crystal & symmetry & system & functional & surface energy per unit area [J/m2] \\
\hline
Mn5 Sn7(312) & I4mm & - & DFT (r2SCAN) & 0.76 \\
N3S3F3 (trithiazyl trifluoride) & R-3 & (11-23) face & r²SCAN+rVV10 & 0.14 \\
Mg1 S4 Sb2(101) & Pnma & - & r²SCAN+rVV10 & 0.45 \\
L12 Ni3In(311) & - & thickness t = 5.6 Å & DFT (PBEsol) & 1.95 \\